* Pt3Ge5 (space group No. 62): r2SCAN cell volume V 573.1 Å³, number of atoms in the cell 32, volume per atom 17.91 Å³
* CoSn2 (space group I4/mcm): r2SCAN cell volume V 216.6 Å³, number of formula units Z 4
* AuFeCaP (space group No. 129): r2SCAN cell volume V (Z = 2) 149.8 Å³, volume per atom 18.72 Å³
* AuMgRbS2 (space group No. 67): HSE06 cell volume V 528.7 Å³, number of atoms in the cell 20
* Ti2MnS6 (space group No. 12): r2SCAN cell volume V 367.7 Å³, number of atoms in the cell 18
* Mo3TaN4 (space group No. 10): PBEsol cell volume V 80.07 Å³, number of formula units Z 1
* Hg3Cs2Te4 (space group No. 72): r2SCAN+rVV10 cell volume V 1373 Å³, number of atoms in the cell 36, volume per atom 38.14 Å³
* Ni3Sc2Ge (space group No. 166): r2SCAN cell volume V (hexagonal axes) 253.1 Å³, number of atoms in the cell 18